| crystal | symmetry | case | functional | DMFT magnetic-ion character of the band-edge states (lesser of the two edge values, 0 if there is no gap or a broad band defines it) [%] |
|---|---|---|---|---|
| Sc3VC4 | Immm | double counting: fixed, bands: pbesol, kelvin: 600 | PBEsol+DMFT at 600 K with a fixed double counting | 0.00 |
| ScCoGe | P-62m | double counting: fixed, kelvin: 600 | PBEsol+DMFT at 600 K with a fixed double counting | 0.00 |
| YMn2Si2 | I4/mmm | double counting: fixed, bands: pbesol, kelvin: 600 | PBEsol+DMFT at 600 K with a fixed double counting | 0.00 |
| Ti5Co2Pd13 | P4/mmm | double counting: fixed, bands: pbesol, kelvin: 600 | PBEsol+DMFT at 600 K with a fixed double counting | 0.00 |
| quadruple perovskite CaMn3V4O12 | - | - | PBEsol+DMFT at 600 K | 0.00 |
| ZnCo3N4 | P-43m | double counting: following, bands: pbesol, kelvin: 600 | PBEsol+DMFT at 600 K | 0.00 |
| Li2AgSiO4 | C2/c | double counting: following, kelvin: 600 | r2SCAN+DMFT at 600 K | 37 |
| CaNi3Zn2 | Cmmm | double counting: fixed, bands: r2scan, kelvin: 600 | r2SCAN+DMFT at 600 K with a fixed double counting | 0.00 |
| Fe9Ge | C2/m | double counting: fixed, bands: pbesol, kelvin: 600 | PBEsol+DMFT at 600 K with a fixed double counting | 0.00 |
| Y6Ir5 | Immm | - | r2SCAN+DMFT at 600 K with a fixed double counting | 0.00 |
| Cr6Co3NiSi2C2 | R-3m | double counting: fixed, bands: pbesol, kelvin: 600 | PBEsol+DMFT at 600 K with a fixed double counting | 0.00 |
| CoGaGe | Pnma | - | PBEsol+DMFT at 600 K with a fixed double counting | 0.00 |